Q: What does an independent-particle absorption spectrum (r2SCAN+rVV10, shifted to HSE06's gap) give for Li2ZnSiS4 in Pc (gap: HSE06, wavelength: 1030, thickness: 500)?
A: The Abbe number is 25.4.

Q: What does an independent-particle absorption spectrum (r2SCAN, shifted to HSE06's gap) give for GaSbO4 in P21212 (gap: HSE06, wavelength: 532, thickness: 500)?
A: The Abbe number is 32.8.